crystal; space group; method; calculated band gap [eV]
Ta₂Ba₃S₇; I4/mmm; DFT-HSE06; 0.0